Computed values

NbCo2Pt [P4/mmm]; PET-OMat-S (machine-learned potential); cell volume 53.67 Å³; number of atoms in the cell 4
CsAsH [C2/m, no. 12]; HSE06; cell volume 366.5 Å³; number of atoms in the cell 12
beta-ThSi2; HSE06; cell volume (Z = 1) 60.66 Å³
PtCa3Ba [Pm-3m, no. 221]; r²SCAN; cell volume 190.3 Å³; number of formula units Z 1; volume per atom 38.06 Å³
delafossite GaCuO2; HSE06; cell volume (hexagonal axes, Z = 3) 131.8 Å³; volume per atom 10.98 Å³
rock-salt LaN [Fm-3m, no. 225]; MACE-MPA-0 (machine-learned potential); cell volume 149.0 Å³; number of atoms in the cell 8; volume per atom 18.62 Å³
HfSiO4 [P4/nbm]; rMS-RPBEl; cell volume 116.5 Å³; number of atoms in the cell 12
AlTi3Mg2B12 [P6/mmm, no. 191]; r²SCAN; cell volume (18 atoms) 158.9 Å³
CoFe6Zr4Si6 [Im-3m, no. 229]; PBE; cell volume 468.9 Å³; number of atoms in the cell 34
Sc4ZnMgSe8 [F-43m, no. 216]; PBEsol; cell volume 1329 Å³; number of formula units Z 4
Cd2SSe [Pmn21, no. 31]; PET-MAD-S 1.6 (machine-learned potential); cell volume 216.2 Å³; number of formula units Z 2; volume per atom 27.02 Å³
Y4SiCSb [Cmcm, no. 63]; r²SCAN; cell volume 690.5 Å³; number of formula units Z 4
ZnI2 [P42/nmc, no. 137]; rVV10; cell volume (6 atoms) 217.8 Å³; volume per atom 36.31 Å³
WTa2Ti [Immm, no. 71]; HSE06; cell volume (Z = 2) 137.4 Å³
Al2Er [Fd-3m, no. 227]; PBEsol; cell volume (24 atoms) 473.1 Å³
InAu [Cmmm, no. 65]; CHGNet 0.3.0 (machine-learned potential) (remark: doubtful: it relaxed to a cell whose proportions differ from the given one's by over 8%); cell volume (4 atoms) 92.33 Å³
HgPtF6 [R-3, no. 148]; PBEsol; cell volume (hexagonal axes, Z = 3) 341.6 Å³
AuCs2 [R-3m, no. 166]; r2SCAN+rVV10; cell volume (hexagonal axes, Z = 3) 580.8 Å³
GaZnCr4C2 [P-6m2, no. 187]; r²SCAN; cell volume 95.60 Å³; number of formula units Z 1; volume per atom 11.95 Å³
Sc4P3Se [Pm-3m, no. 221]; optB88-vdW; cell volume (8 atoms) 153.0 Å³; volume per atom 19.12 Å³
Pt2SSe3 [Cm, no. 8]; r2SCAN+D3(BJ); cell volume 245.8 Å³; number of formula units Z 2; volume per atom 20.48 Å³
Ho5Tl2Sb2 [Cmce]; r²SCAN; cell volume 1004 Å³; number of atoms in the cell 36
CuCo [Pm-3m, no. 221]; MEAM (force field); cell volume (Z = 1) 23.33 Å³
C4H6O2 [P21/c, no. 14]; r2SCAN+D3(BJ); cell volume 428.7 Å³; number of atoms in the cell 48
ReMo2TiS8 [P-6m2, no. 187]; rev-vdW-DF2; cell volume (Z = 1) 216.6 Å³; volume per atom 18.05 Å³
NbV6 [R-3, no. 148]; PBEsol; cell volume (hexagonal axes, Z = 3) 286.2 Å³
C13H17NO3 [P-1, no. 2]; r2SCAN+rVV10; cell volume (68 atoms) 576.6 Å³; volume per atom 8.480 Å³
RhSc2Ge3 [Cm, no. 8]; r²SCAN; cell volume 210.4 Å³; number of atoms in the cell 12
theta-Fe4Al13 [C2/m]; r2SCAN+rVV10; cell volume (102 atoms) 1431 Å³; volume per atom 14.03 Å³
Si3Ge [P-4m2]; PBEsol; cell volume (4 atoms) 83.06 Å³
AlGa2InSb4 [C2/m, no. 12]; SCAN+rVV10; cell volume 391.2 Å³; number of formula units Z 2; volume per atom 24.45 Å³
Hg8CoAs7P8 [P1, no. 1]; r2SCAN+rVV10; cell volume (Z = 1) 557.0 Å³